Computed values

When AlCuNi₂ (space group P2/m, monoclinic) is calculated with DFT (LDA), the volume of the conventional unit cell (Z = 1) is 43.78 Å³. We ran PET-OMAD-S (machine-learned potential) on N₂OTi₂ (space group Cmc2₁, orthorhombic) and found that its unit cell volume is 324.8 Å³ and its number of formula units Z is 4. When NPdY₂ (space group Cmcm, orthorhombic) is calculated with DFT (LDA), the volume of the conventional unit cell is 276.2 Å³ and the number of formula units Z is 4. We ran r²SCAN+rVV10 on Hf2SnO6 (space group P42/mnm) and found that its unit cell volume (Z = 2) is 222.3 Å³ and its volume per atom is 12.35 Å³. We ran r²SCAN+rVV10 on CdI₆K₂Na (space group P1, triclinic) and found that its cell volume (Z = 1) is 395.1 Å³. We ran DFT-PBEsol on Mn3VCr3Ru (space group Pmmm) (remark: doubtful) and found that its volume of the unit cell (8 atoms) is 93.75 Å³. When FeNi₄Pd₃ (space group I4/mmm, tetragonal) is calculated with DFT-r2SCAN, the unit cell volume (16 atoms) is 199.9 Å³. We ran DFT-PBEsol on CdO (space group I4/m) and found that its cell volume V (16 atoms) is 305.4 Å³. When CsCl-type PbTe is calculated with DFT-PBEsol, the volume of the unit cell is 59.92 Å³ and the number of atoms in the cell is 2. We ran DFT-PBEsol on ZnFeIr2 (space group Fm-3m) and found that its volume of the conventional unit cell (Z = 4) is 212.2 Å³. When Al₃InN₃P (space group Pm, monoclinic) is calculated with DFT-HSE06, the conventional cell volume (8 atoms) is 108.7 Å³ and the volume per atom is 13.59 Å³. We ran DFT-PBEsol on As₃Ga₇P₃Sb (space group R3m, rhombohedral) and found that its unit cell volume (hexagonal axes) is 937.5 Å³ and its number of atoms in the cell is 42. We ran PET-MAD-S 1.6+D3(BJ) (machine-learned potential) on Mg2Zn3S5 (space group R3m) and found that its unit-cell volume (hexagonal axes, 30 atoms) is 614.0 Å³ and its volume per atom is 20.47 Å³. When BiO₄Ti (space group Cmcm, orthorhombic) is calculated with DFT-r2SCAN, the cell volume V is 318.0 Å³ and the number of atoms in the cell is 24. We ran MACE-MPA-0 (machine-learned potential) on ordered BaTi₀.₅Zr₀.₅O₃ (space group P4/mmm, tetragonal) and found that its conventional cell volume is 142.4 Å³, its number of atoms in the cell is 10 and its volume per atom is 14.24 Å³. When CuGa₂N₄V (space group I4̄2m, tetragonal) is calculated with DFT-r2SCAN, the volume of the conventional unit cell is 178.6 Å³, the number of atoms in the cell is 16 and the volume per atom is 11.16 Å³.